Simulation summary

DFT-LDA run on Heusler FeCo2Ge [Fm-3m] (remark: doubtful) finished: degree of spin polarisation around E_F = -65.77 %